{"formula": "IrGe2", "sg": "Cmce", "xc": "DFT (r2SCAN)", "absorption cross section per unit volume of a small sphere in water from 400 to 700 nm [μm²/μm³]": 14, "absorption cross section per unit volume of a small sphere in water from 700 to 1350 nm [μm²/μm³]": 6.1}
{"formula": "MnIr3Al2", "sg": "P4/mmm", "xc": "DFT (r2SCAN)", "absorption cross section per unit volume of a small sphere in water from 400 to 700 nm [μm²/μm³]": 14, "absorption cross section per unit volume of a small sphere in water from 700 to 1350 nm [μm²/μm³]": 5.7}
{"formula": "Ag4ScCa3", "sg": "P4/mmm", "xc": "DFT (r2SCAN)", "absorption cross section per unit volume of a small sphere in water from 400 to 700 nm [μm²/μm³]": 44, "absorption cross section per unit volume of a small sphere in water from 700 to 1350 nm [μm²/μm³]": 7.5}
{"formula": "GaCuIrNi", "sg": "F-43m", "xc": "DFT (r2SCAN)", "absorption cross section per unit volume of a small sphere in water from 400 to 700 nm [μm²/μm³]": 17, "absorption cross section per unit volume of a small sphere in water from 700 to 1350 nm [μm²/μm³]": 5.1}
{"formula": "In3PtMg3", "sg": "P63/mmc", "xc": "DFT (r2SCAN)", "absorption cross section per unit volume of a small sphere in water from 400 to 700 nm [μm²/μm³]": 9.7, "absorption cross section per unit volume of a small sphere in water from 700 to 1350 nm [μm²/μm³]": 3.0}
{"formula": "AlGaMg", "sg": "F-43m", "xc": "DFT (r2SCAN)", "absorption cross section per unit volume of a small sphere in water from 400 to 700 nm [μm²/μm³]": 4.0, "absorption cross section per unit volume of a small sphere in water from 700 to 1350 nm [μm²/μm³]": 1.4}
{"formula": "La2Cu3Zn2", "sg": "Cmcm", "xc": "DFT (r2SCAN)", "absorption cross section per unit volume of a small sphere in water from 400 to 700 nm [μm²/μm³]": 21, "absorption cross section per unit volume of a small sphere in water from 700 to 1350 nm [μm²/μm³]": 4.3}
{"formula": "Y3Bi2As", "sg": "I4/mmm", "xc": "r2SCAN+rVV10", "absorption cross section per unit volume of a small sphere in water from 400 to 700 nm [μm²/μm³]": 12, "absorption cross section per unit volume of a small sphere in water from 700 to 1350 nm [μm²/μm³]": 4.3}
{"formula": "Sc6Ru5", "sg": "Immm", "xc": "DFT (r2SCAN)", "absorption cross section per unit volume of a small sphere in water from 400 to 700 nm [μm²/μm³]": 14, "absorption cross section per unit volume of a small sphere in water from 700 to 1350 nm [μm²/μm³]": 6.7}
{"formula": "LaY2In", "sg": "Imm2", "xc": "DFT (r2SCAN)", "absorption cross section per unit volume of a small sphere in water from 400 to 700 nm [μm²/μm³]": 18, "absorption cross section per unit volume of a small sphere in water from 700 to 1350 nm [μm²/μm³]": 6.0}
{"formula": "Ga2AuPt", "sg": "C2/m", "xc": "DFT (r2SCAN)", "absorption cross section per unit volume of a small sphere in water from 400 to 700 nm [μm²/μm³]": 17, "absorption cross section per unit volume of a small sphere in water from 700 to 1350 nm [μm²/μm³]": 6.7}
{"formula": "AlPt3Ca2", "sg": "R-3m", "xc": "DFT (r2SCAN)", "absorption cross section per unit volume of a small sphere in water from 400 to 700 nm [μm²/μm³]": 23, "absorption cross section per unit volume of a small sphere in water from 700 to 1350 nm [μm²/μm³]": 3.9}
{"formula": "Al14GaMg", "sg": "Amm2", "xc": "DFT (r2SCAN)", "absorption cross section per unit volume of a small sphere in water from 400 to 700 nm [μm²/μm³]": 1.7, "absorption cross section per unit volume of a small sphere in water from 700 to 1350 nm [μm²/μm³]": 0.52}
{"formula": "NiHfSi3", "sg": "Cmmm", "xc": "DFT (r2SCAN)", "absorption cross section per unit volume of a small sphere in water from 400 to 700 nm [μm²/μm³]": 11, "absorption cross section per unit volume of a small sphere in water from 700 to 1350 nm [μm²/μm³]": 4.2}
{"formula": "Ca4Pd3Ga", "sg": "Pmm2", "xc": "DFT (r2SCAN)", "absorption cross section per unit volume of a small sphere in water from 400 to 700 nm [μm²/μm³]": 31, "absorption cross section per unit volume of a small sphere in water from 700 to 1350 nm [μm²/μm³]": 6.5}
{"formula": "AlGa4Zn3Sr2", "sg": "P-4m2", "xc": "DFT (r2SCAN)", "absorption cross section per unit volume of a small sphere in water from 400 to 700 nm [μm²/μm³]": 13, "absorption cross section per unit volume of a small sphere in water from 700 to 1350 nm [μm²/μm³]": 7.4}
{"formula": "La4Au9Al13", "sg": "P-6m2", "xc": "DFT (r2SCAN)", "absorption cross section per unit volume of a small sphere in water from 400 to 700 nm [μm²/μm³]": 16, "absorption cross section per unit volume of a small sphere in water from 700 to 1350 nm [μm²/μm³]": 5.6}
{"formula": "Cu3Ca2", "sg": "Cmce", "xc": "DFT (r2SCAN)", "absorption cross section per unit volume of a small sphere in water from 400 to 700 nm [μm²/μm³]": 32, "absorption cross section per unit volume of a small sphere in water from 700 to 1350 nm [μm²/μm³]": 4.7}
{"formula": "RhPt3", "sg": "Pm-3m", "xc": "DFT (r2SCAN)", "absorption cross section per unit volume of a small sphere in water from 400 to 700 nm [μm²/μm³]": 9.7, "absorption cross section per unit volume of a small sphere in water from 700 to 1350 nm [μm²/μm³]": 2.0}
{"formula": "SrCa2Ga2Si2", "sg": "Immm", "xc": "DFT (r2SCAN)", "absorption cross section per unit volume of a small sphere in water from 400 to 700 nm [μm²/μm³]": 12, "absorption cross section per unit volume of a small sphere in water from 700 to 1350 nm [μm²/μm³]": 5.8}
{"formula": "Bi3NiTe", "sg": "P21/m", "xc": "r2SCAN+rVV10", "absorption cross section per unit volume of a small sphere in water from 400 to 700 nm [μm²/μm³]": 11, "absorption cross section per unit volume of a small sphere in water from 700 to 1350 nm [μm²/μm³]": 4.3}
{"formula": "Sc2NiAg", "sg": "Fm-3m", "xc": "DFT (r2SCAN)", "absorption cross section per unit volume of a small sphere in water from 400 to 700 nm [μm²/μm³]": 22, "absorption cross section per unit volume of a small sphere in water from 700 to 1350 nm [μm²/μm³]": 12}
{"formula": "Zn3RhSc3Ge2", "sg": "P-62m", "xc": "DFT (r2SCAN)", "absorption cross section per unit volume of a small sphere in water from 400 to 700 nm [μm²/μm³]": 13, "absorption cross section per unit volume of a small sphere in water from 700 to 1350 nm [μm²/μm³]": 5.5}
{"formula": "Sn3S", "sg": "Pmm2", "xc": "r2SCAN+rVV10", "absorption cross section per unit volume of a small sphere in water from 400 to 700 nm [μm²/μm³]": 15, "absorption cross section per unit volume of a small sphere in water from 700 to 1350 nm [μm²/μm³]": 5.8}